Ni4In2N (space group I4/mmm) was studied in r2SCAN, where its spin polarization of the density of states at the Fermi level equals -3 %.
monoclinic (O2)Zn2F6 (space group P2/c) was studied in r²SCAN+rVV10, where its spin polarization of the density of states at the Fermi level equals -100 %.
trigonal CoCuSb2 (space group P-3m1) was studied in r2SCAN, where its spin polarization of the density of states at the Fermi level equals -18 %.
monoclinic CuCoRhF6 (space group Pc) was studied in r²SCAN+U, where its spin polarization of the density of states at the Fermi level equals -100 %.